Simulation summary

According to r²SCAN, Ba2Nb2TeO10 [Pbca] has an average QTAIM atomic volume of Ba of 24.8 Å^3, an average QTAIM atomic volume of Nb of 9.3 Å^3, an average QTAIM atomic volume of Te of 8.5 Å^3 and an average QTAIM atomic volume of O of 14.9 Å^3. According to r²SCAN, Ti4GeC2 [Cmcm] has an average QTAIM atomic volume of Ti of 10.0 Å^3, an average QTAIM atomic volume of Ge of 22.9 Å^3 and an average QTAIM atomic volume of C of 13.8 Å^3.